First-principles data

Task: estimate the r2SCAN meta-GGA result for Sc6Pt5Ge (space group P2/m).
Answer: plasma frequency 4.40 eV, rms electron group velocity at E_F 5.08 ×10⁵ m/s, figure of merit ρ_0λ 14.0 ×10⁻¹⁶ Ω m², lowest plasma frequency ω_p 3.59 eV, ħω_p (max) 5.41 eV and resistivity × MFP along the best axis 10.0 ×10⁻¹⁶ Ω m²

Q: What does r2SCAN meta-GGA give for ThRh4B4 (space group P42/nmc)?
A: The modulus of rigidity is 98.8 GPa, the Young's modulus is 262 GPa, the Poisson ratio is 0.32, the theoretical density is 10.5 g/cc, the bulk modulus under hydrostatic loading is 249 GPa and the universal anisotropy index A^U is 0.59.